Calculated properties

| compound | case | functional | remark | result |
|---|---|---|---|---|
| Ga2AsP (110)/GdB6 interface | - | r2SCAN with HSE06 band edges | this method failed its lab check; 4f levels left out | n-type barrier height 0.76 eV; p-type barrier height 1.05 eV |
| interfacial gallium impurity on germanium lattice sites, PdGe(001) on Ge(111) | impurity sheet density 1.2×10¹⁴ cm⁻² | HSE06 | an idealized interface; the same calculation in r2SCAN failed its lab check | ΦBn 0.44 eV; p-type Schottky barrier height 0.31 eV |
| amorphous Al0.9Si0.1N1.03 on InAlAs2 | - | r2SCAN with hybrid band edges | a learned potential made the glass; this method failed its lab check | conduction-band offset ΔEc (insulator minus the semiconductor) 0.918 eV; valence-band offset ΔEv (barrier for holes from the semiconductor into the insulator) 1.457 eV |
| Bi (0001)/YF3 (111) (β-YF3 structure) interface | - | r2SCAN+rVV10 with HSE06 band edges | - | n-type barrier height 4.10 eV |
| amorphous Sr0.6Si0.4O1.4–4H-SiC interface | - | r2SCAN with hybrid band edges | a learned potential made the glass; this method failed a lab check: barrier for electrons | conduction-band offset ΔEc (insulator minus the semiconductor) 1.468 eV |
| GaSb (001)/Zr interface | - | r2SCAN with HSE06 band edges | this method failed a lab check: a barrier's change between two contacts on one III–V crystal; this method failed a lab check: a barrier's change between two nitrides or other such compounds on Si or Ge | n-type barrier height 0.32 eV; p-type barrier height 0.22 eV |
| film of MoSi2 (001) on orthorhombic BaTiO3 (100) | - | r2SCAN+rVV10 with HSE06 band edges | this method failed a lab check: a barrier's change between two metals on one substrate | n-type barrier height 0.15 eV; p-type barrier height 3.36 eV |
| film of Fe4N (111) on K2S (111) | - | r2SCAN+rVV10 with HSE06 band edges | this method failed a lab check: a barrier's change between two metals on one substrate | n-type barrier height 0.88 eV; p-type barrier height 2.48 eV |
| film of Co2FeSi (111) on Ag2BaGeS4 (100) | - | r2SCAN+rVV10 with HSE06 band edges | this method failed a lab check: a barrier's change between two metals on one substrate | n-type barrier height 1.08 eV; p-type barrier height 0.543 eV |
| R-3m PtCoO2(01-12) on Im-3 IrAs3(110) | - | r2SCAN+rVV10 with HSE06 band edges | this method failed a lab check: a barrier's change between two metals on one substrate | n-type barrier height 1.03 eV; p-type barrier height -0.298 eV |
| B_(Ge,Si) at the PtSi(110)/Si0.5Ge0.5(111) interface | impurity sheet density 1.25×10¹⁴ cm⁻² | HSE06 | the Fermi level reaches a band edge; an idealized interface; the same calculation in r2SCAN failed its lab check | ΦBn 1.00 eV; p-type Schottky barrier height -0.08 eV |
| monolayer MoS2 on Rh(100) | - | r2SCAN+rVV10 with HSE06 band edges | this method failed a lab check: a barrier's change between two contacts, against spectra | n-type barrier height 0.88 eV; p-type barrier height 1.198 eV |